{"compound": "CdZn2S2Se", "space_group": "C222", "method": "r²SCAN", "cell volume V (Z = 2) [Å³]": 242.7}